First-principles data

According to r2SCAN+U, Li2CrF6 (#14) has an energy separation between the spin-up and spin-down valence band maxima of 1.24 eV and a conduction band edge splitting ΔEc between spin channels of 1.52 eV. At the DFT (r2SCAN) level, Ag2PbInF8 (P-1) shows an energy separation between the spin-up and spin-down valence band maxima of 0.47 eV and a conduction band edge splitting ΔEc between spin channels of 3.17 eV. At the r2SCAN+U+rVV10 level, Cs2CrBr2Cl2 (#64) shows an energy separation between the spin-up and spin-down valence band maxima of 1.83 eV and a conduction band edge splitting ΔEc between spin channels of 2.02 eV. According to r2SCAN+U, Ba2Cu3O4Cl2 (#139) has an energy separation between the spin-up and spin-down valence band maxima of 0.84 eV and a conduction band edge splitting ΔEc between spin channels of 0.02 eV. According to r2SCAN+U, Mn2FeSnO6 (#1) has an energy separation between the spin-up and spin-down valence band maxima of 1.46 eV and a conduction band edge splitting ΔEc between spin channels of 1.34 eV. At the DFT (r2SCAN) level, AlCrSe3 (#62) shows an energy separation between the spin-up and spin-down valence band maxima of 0.08 eV and a conduction band edge splitting ΔEc between spin channels of 0.73 eV. According to r2SCAN+U+rVV10, Fr2Fe2Cl7 (#8) has an energy separation between the spin-up and spin-down valence band maxima of 0.65 eV and a conduction band edge splitting ΔEc between spin channels of 2.60 eV. According to r2SCAN+rVV10, C11H8Cl2CuN2O (#2) has an energy separation between the spin-up and spin-down valence band maxima of 0.09 eV and a conduction band edge splitting ΔEc between spin channels of 0.19 eV. At the r2SCAN+rVV10 level, C30H18F12N6P2RhS6 (#12) shows an energy separation between the spin-up and spin-down valence band maxima of 1.38 eV and a conduction band edge splitting ΔEc between spin channels of 0.01 eV. According to r2SCAN+U, Mn3(P2O7)2 (#1) has an energy separation between the spin-up and spin-down valence band maxima of 1.31 eV and a conduction band edge splitting ΔEc between spin channels of 2.48 eV. According to r2SCAN+rVV10, CsEuCl3 (Pm-3m) has an energy separation between the spin-up and spin-down valence band maxima of 4.73 eV and a conduction band edge splitting ΔEc between spin channels of 0.10 eV. At the DFT (r2SCAN) level, RaVS3 (#36) shows an energy separation between the spin-up and spin-down valence band maxima of 0.66 eV and a conduction band edge splitting ΔEc between spin channels of 0.13 eV.